Calculated properties

Formula & Space group & Case & Theory & Result \\
\hline
monoclinic Ag$_{3}$Cd$_{2}$BiO$_{6}$ & C2/m, #12 & (010)-oriented surface, 15.2 Å film & hybrid DFT (HSE06) & calculated smallest direct gap 0.940 eV \\
rhombohedral Cs$_{4}$BeP$_{2}$ & R-3m, #166 & - & hybrid DFT (HSE06) & calculated smallest direct gap 1.992 eV; hole mass (harmonic mean over directions) 1.254 m_e; shear modulus (Hill average) 6.69 GPa; Young's modulus (Hill average) 17.41 GPa; elastic constant C11 24.60 GPa; elastic constant C12 11.96 GPa \\
hexagonal MgPbSSe & P-6m2, #187 & - & HSE06@PBE & calculated smallest direct gap 1.479 eV \\
rhombohedral ScAlPAs & R3m, #160 & -0.5% biaxial strain in the (11-20) plane & hybrid DFT (HSE06) & calculated smallest direct gap 2.232 eV \\